[DFT (PBEsol)] Fe4Co (Fmmm): cell volume V = 218.1 Å³, number of atoms in the cell = 20
[AM05] aluminium sulfide (Imm2): cell volume V (Z = 2) = 217.5 Å³, volume per atom = 21.75 Å³
[DFT (r2SCAN)] Mg2Cu6Ga5 (Pm-3): cell volume V (Z = 3) = 551.5 Å³, volume per atom = 14.14 Å³
[DFT (r2SCAN)] HfTi5C3 (C2/m): cell volume V = 493.2 Å³, number of atoms in the cell = 36, volume per atom = 13.70 Å³
[DFT (PBEsol)] PdCuAu3 (Cm): cell volume V (Z = 2) = 156.8 Å³, volume per atom = 15.68 Å³
[MACE-MPA-0 (machine-learned potential)] V4CrFe3 (C2): cell volume V (16 atoms) = 194.7 Å³
[DFT (r2SCAN)] lithium indium telluride (R-3m): cell volume V (hexagonal axes) = 329.6 Å³, number of formula units Z = 3
[DFT (r2SCAN)] FeCoAl (P3m1): cell volume V (Z = 2) = 69.78 Å³
[DFT (r2SCAN)] potassium pentachloronitrosylruthenate(II) (Pnma): cell volume V = 959.2 Å³, number of formula units Z = 4
[DFT (LDA)] Ga7As3Sb4 (R3m): cell volume V (hexagonal axes) = 1080 Å³, number of atoms in the cell = 42
[DFT (r2SCAN)] TiTa5C6 (C2/m): cell volume V (Z = 2) = 262.8 Å³
[HSEsol+SOC] Sc4Ni3In (C2/m): cell volume V (Z = 2) = 269.3 Å³
[DFT (r2SCAN)] V3Os5Si (P-6): cell volume V = 245.7 Å³, number of formula units Z = 2
[DFT (r2SCAN)] TiMn2Pt3 (Cmmm): cell volume V = 358.8 Å³, number of atoms in the cell = 24
[r²SCAN+rVV10] IrCuZn6 (Pmm2): cell volume V = 106.1 Å³, number of formula units Z = 1
[DFT (PBEsol)] beryllium telluride (F-43m): cell volume V = 176.3 Å³, number of formula units Z = 4
[DFT (r2SCAN)] Fr2BaPbF6 (R3): cell volume V (hexagonal axes) = 720.6 Å³, number of formula units Z = 3, volume per atom = 24.02 Å³
[DFT (PBEsol)] TiWMn (I4mm): cell volume V = 82.53 Å³, number of formula units Z = 2
[BEEF-vdW] Ga3PO7 (R3m): cell volume V (hexagonal axes) = 381.4 Å³, number of atoms in the cell = 33
[DFT (r2SCAN)] ReOsB4 (P-6m2): cell volume V = 54.12 Å³, number of atoms in the cell = 6, volume per atom = 9.020 Å³
[hybrid DFT (HSE06)] Rb6OTe2 (Fm-3m): cell volume V (36 atoms) = 1393 Å³
[MACE-MPA-0 (machine-learned potential)] MnPdPt2O6 (Cmmm) (remark: not the ground state): cell volume V (20 atoms) = 235.1 Å³
[DFT (r2SCAN)] FeNb3Se6 (P6322): cell volume V = 407.6 Å³, number of atoms in the cell = 20
[DFT (PBEsol)] TlGaSeTe (Fmmm): cell volume V = 880.1 Å³, number of atoms in the cell = 32, volume per atom = 27.50 Å³
[SCAN+rVV10] zirconium pentatelluride (Cmcm): cell volume V = 807.2 Å³, number of atoms in the cell = 24
[OFR2] vanadium (Fd-3m): cell volume V = 323.3 Å³, number of atoms in the cell = 24
[DFT (r2SCAN)] Cs2SrMg2S4 (C2/m): cell volume V = 537.8 Å³, number of atoms in the cell = 18
[hybrid DFT (HSE06)] Sn4BiAs2 (P1): cell volume V (Z = 2) = 439.7 Å³
[BEEF-vdW] NbCo2B4 (Immm): cell volume V (14 atoms) = 119.2 Å³
[MACE-MPA-0 (machine-learned potential)] W6RhPt (P4/mmm): cell volume V = 124.8 Å³, number of formula units Z = 1
[DFT (r2SCAN)] Sn3Ge3S2Se2Te2 (Cm) (remark: doubtful: it relaxed to a cell whose proportions differ from the given one's by over 8%): cell volume V = 656.3 Å³, number of formula units Z = 2
[hybrid DFT (HSE06)] K2AgAuH6 (I4/mmm): cell volume V (20 atoms) = 302.4 Å³, volume per atom = 15.12 Å³